Compound  Space group  Functional  Result
tetragonal La<sub>2</sub>ScIr<sub>4</sub>Si<sub>3</sub>  P-4m2, tetragonal  DFT-r2SCAN  interband ε2 (0.5 eV) 30; interband ε2 (0.75 eV) 29; interband ε2 (1 eV) 24; interband ε2 (1.25 eV) 20; interband ε2 (1.5 eV) 16; interband ε2 (2 eV) 12
tetragonal VNi<sub>2</sub>Ru  P4/mmm, tetragonal  DFT-r2SCAN  interband ε2 (3 eV) 28; interband ε2 (5 eV) 6.6
tetragonal MgHf<sub>3</sub>Mn<sub>2</sub>  P4/mmm, tetragonal  DFT-r2SCAN  interband ε2 (3 eV) 23; interband ε2 (5 eV) 8.4
WRu2P  P4/mmm  DFT-r2SCAN  interband ε2 (0.5 eV) 24; interband ε2 (0.75 eV) 23; interband ε2 (1 eV) 21; interband ε2 (1.25 eV) 23; interband ε2 (1.5 eV) 32; interband ε2 (2 eV) 37